monoclinic Zr2NiGa2 [#12] was studied in r²SCAN, where its zirconium 4d density of states at the Fermi energy per eV per zirconium atom equals 1.16, its nickel 3d density of states at the Fermi energy per eV per nickel atom equals 0.69, its gallium 4s density of states at the Fermi energy per eV per gallium atom equals 0.017 and its gallium 4p density of states at the Fermi energy per eV per gallium atom equals 0.27.
Within r²SCAN, trigonal Ti3TaSn2C2 [#156] is found to have a titanium 3d density of states at the Fermi energy per eV per titanium atom of 0.76, a tantalum 5d density of states at the Fermi energy per eV per tantalum atom of 0.70, a tin 5s density of states at the Fermi energy per eV per tin atom of 0.030, a tin 5p density of states at the Fermi energy per eV per tin atom of 0.20 and a carbon 2p density of states at the Fermi energy per eV per carbon atom of 0.056.
BaAg3Sb2 [P-3m1] was studied in r2SCAN+rVV10, where its barium 5d density of states at the Fermi energy per eV per barium atom equals 0.43, its silver 4d density of states at the Fermi energy per eV per silver atom equals 0.14, its antimony 5s density of states at the Fermi energy per eV per antimony atom equals 0.016 and its antimony 5p density of states at the Fermi energy per eV per antimony atom equals 1.02.
LaIr2Ga2 [P4/nmm] was studied in r²SCAN, where its lanthanum 5d density of states at the Fermi energy per eV per lanthanum atom equals 0.44, its lanthanum 4f density of states at the Fermi energy per eV per lanthanum atom equals 0.065, its iridium 5d density of states at the Fermi energy per eV per iridium atom equals 0.34, its gallium 4s density of states at the Fermi energy per eV per gallium atom equals 0.056 and its gallium 4p density of states at the Fermi energy per eV per gallium atom equals 0.30.
monoclinic Li3Cu4CrO8 [#12] was studied in r2SCAN+U, where its copper 3d density of states at the Fermi energy per eV per copper atom equals 0.14, its chromium 3d density of states at the Fermi energy per eV per chromium atom equals 1.02 and its oxygen 2p density of states at the Fermi energy per eV per oxygen atom equals 0.21.
orthorhombic Mg3Zn11 [#71] was studied in r²SCAN, where its zinc 3d density of states at the Fermi energy per eV per zinc atom equals 0.005.
ScCoZn11 [C2/m] was studied in r²SCAN, where its scandium 3d density of states at the Fermi energy per eV per scandium atom equals 1.01, its cobalt 3d density of states at the Fermi energy per eV per cobalt atom equals 1.32 and its zinc 3d density of states at the Fermi energy per eV per zinc atom equals 0.009.
orthorhombic Ti4CN2 [#63] was studied in r²SCAN, where its titanium 3d density of states at the Fermi energy per eV per titanium atom equals 0.42, its carbon 2p density of states at the Fermi energy per eV per carbon atom equals 0.035 and its nitrogen 2p density of states at the Fermi energy per eV per nitrogen atom equals 0.051.
Ti2NbC3 [Pnma] was studied in r²SCAN, where its titanium 3d density of states at the Fermi energy per eV per titanium atom equals 0.33, its niobium 4d density of states at the Fermi energy per eV per niobium atom equals 0.37 and its carbon 2p density of states at the Fermi energy per eV per carbon atom equals 0.14.
Within r²SCAN, tetragonal Mg4In5Sn [#123] is found to have an indium 5s density of states at the Fermi energy per eV per indium atom of 0.12, an indium 5p density of states at the Fermi energy per eV per indium atom of 0.42, a tin 5s density of states at the Fermi energy per eV per tin atom of 0.16 and a tin 5p density of states at the Fermi energy per eV per tin atom of 0.43.
Within r²SCAN, orthorhombic ScB12C2 [#74] is found to have a scandium 3d density of states at the Fermi energy per eV per scandium atom of 0.60, a boron 2p density of states at the Fermi energy per eV per boron atom of 0.026 and a carbon 2p density of states at the Fermi energy per eV per carbon atom of 0.014.
orthorhombic CaPdAl [#74] was studied in r²SCAN, where its calcium 3d density of states at the Fermi energy per eV per calcium atom equals 0.32, its palladium 4d density of states at the Fermi energy per eV per palladium atom equals 0.18 and its aluminum 3p density of states at the Fermi energy per eV per aluminum atom equals 0.51.